Computed values

We ran DFT (r2SCAN) on Ga1 N2 P1 Zr4 (P-6m2) and found that its N_4d(EF) of Zr in states/(eV·Zr atom) is 0.45, its N_4s(EF) of Ga in states/(eV·Ga atom) is 0.028, its N_4p(EF) of Ga in states/(eV·Ga atom) is 0.29, its N_3p(EF) of P in states/(eV·P atom) is 0.065 and its N_2p(EF) of N in states/(eV·N atom) is 0.056. We ran DFT (r2SCAN) on Eu1 Si1 Zn1 (P63/mmc) and found that its N_5d(EF) of Eu in states/(eV·Eu atom) is 0.44, its N_4f(EF) of Eu in states/(eV·Eu atom) is 1.17, its N_3d(EF) of Zn in states/(eV·Zn atom) is 0.009 and its N_3p(EF) of Si in states/(eV·Si atom) is 0.21. When Pt2 Rh1 (Cmcm) is calculated with DFT (r2SCAN), the N_4d(EF) of Rh in states/(eV·Rh atom) is 1.57 and the N_5d(EF) of Pt in states/(eV·Pt atom) is 1.06. When Ag1 Bi3 La5 (P63/mcm) is calculated with r2SCAN+rVV10, the N_5d(EF) of La in states/(eV·La atom) is 1.33, the N_4f(EF) of La in states/(eV·La atom) is 0.11, the N_4d(EF) of Ag in states/(eV·Ag atom) is 0.032, the N_6s(EF) of Bi in states/(eV·Bi atom) is 0.012 and the N_6p(EF) of Bi in states/(eV·Bi atom) is 0.097. We ran DFT (r2SCAN) on Ba1 Ge2 Ni1 Pd1 (I-4m2) and found that its N_5d(EF) of Ba in states/(eV·Ba atom) is 0.41, its N_3d(EF) of Ni in states/(eV·Ni atom) is 0.70, its N_4d(EF) of Pd in states/(eV·Pd atom) is 0.28, its N_4s(EF) of Ge in states/(eV·Ge atom) is 0.050 and its N_4p(EF) of Ge in states/(eV·Ge atom) is 0.52. When As7 Ca2 Ni12 (P-6) is calculated with DFT (r2SCAN), the N_3d(EF) of Ca in states/(eV·Ca atom) is 0.39, the N_3d(EF) of Ni in states/(eV·Ni atom) is 0.83, the N_4s(EF) of As in states/(eV·As atom) is 0.030 and the N_4p(EF) of As in states/(eV·As atom) is 0.47. When Au5 Zn3 (P4/mmm) is calculated with DFT (r2SCAN), the N_5d(EF) of Au in states/(eV·Au atom) is 0.057 and the N_3d(EF) of Zn in states/(eV·Zn atom) is 0.006. When Ag1 Au3 Mg2 (P4/mmm) is calculated with DFT (r2SCAN), the N_4d(EF) of Ag in states/(eV·Ag atom) is 0.037 and the N_5d(EF) of Au in states/(eV·Au atom) is 0.050. When Nb12WAl3 (Pmmm) is calculated with DFT (r2SCAN), the N_4d(EF) of Nb in states/(eV·Nb atom) is 1.04, the N_5d(EF) of W in states/(eV·W atom) is 0.50 and the N_3p(EF) of Al in states/(eV·Al atom) is 0.28. When Al1 Pt4 Y1 (Cmmm) is calculated with DFT (r2SCAN), the N_4d(EF) of Y in states/(eV·Y atom) is 0.31, the N_5d(EF) of Pt in states/(eV·Pt atom) is 0.22 and the N_3p(EF) of Al in states/(eV·Al atom) is 0.17. We ran DFT (r2SCAN) on Ga2 In1 Rh5 Y2 (P4/mbm) and found that its N_4d(EF) of Y in states/(eV·Y atom) is 0.34, its N_4d(EF) of Rh in states/(eV·Rh atom) is 0.41, its N_5s(EF) of In in states/(eV·In atom) is 0.038, its N_5p(EF) of In in states/(eV·In atom) is 0.45, its N_4s(EF) of Ga in states/(eV·Ga atom) is 0.030 and its N_4p(EF) of Ga in states/(eV·Ga atom) is 0.26. When Pt1 Ru2 Y5 (I4/mcm) is calculated with DFT (r2SCAN), the N_4d(EF) of Y in states/(eV·Y atom) is 0.75, the N_4d(EF) of Ru in states/(eV·Ru atom) is 0.48 and the N_5d(EF) of Pt in states/(eV·Pt atom) is 0.11. We ran r2SCAN+rVV10 on Bi3 Sn3 Sr2 (P-62m) and found that its N_4d(EF) of Sr in states/(eV·Sr atom) is 0.24, its N_5s(EF) of Sn in states/(eV·Sn atom) is 0.12, its N_5p(EF) of Sn in states/(eV·Sn atom) is 0.091, its N_6s(EF) of Bi in states/(eV·Bi atom) is 0.011 and its N_6p(EF) of Bi in states/(eV·Bi atom) is 0.58. We ran DFT (r2SCAN) on Co1 Pd1 Sc1 Zn1 (F-43m) and found that its N_3d(EF) of Sc in states/(eV·Sc atom) is 0.43, its N_3d(EF) of Co in states/(eV·Co atom) is 0.28, its N_4d(EF) of Pd in states/(eV·Pd atom) is 0.073 and its N_3d(EF) of Zn in states/(eV·Zn atom) is 0.007. When C1 S2 Ti6 (C2/m) is calculated with DFT (r2SCAN), the N_3d(EF) of Ti in states/(eV·Ti atom) is 0.85, the N_2p(EF) of C in states/(eV·C atom) is 0.048 and the N_3p(EF) of S in states/(eV·S atom) is 0.036. When In4 Mg5 Pd1 (P4/mmm) is calculated with DFT (r2SCAN), the N_4d(EF) of Pd in states/(eV·Pd atom) is 0.16, the N_5s(EF) of In in states/(eV·In atom) is 0.12 and the N_5p(EF) of In in states/(eV·In atom) is 0.45.